DFT results

Compound, Symmetry, Case, Method, Result
CaMnRuSi2(100) slab, #119, slab thickness = 4.0 Å, HSE06, electron work function 3.5 eV
Ag3InF6, P21/c, -, r2SCAN, average Bader volume of Ag 18.7 Å3; average Bader volume of In 11.0 Å3; average Bader volume of F 13.5 Å3